Crystal; Space group; Method; Remark; ZnTe–HgTe mixing energy (F-43m endmembers as reference) [meV per atom]
ordered Zn0.25Hg0.75Te; P-43m, cubic; PBEsol+D3(BJ); doubtful: it includes the strain energy of another functional's geometry; 8.251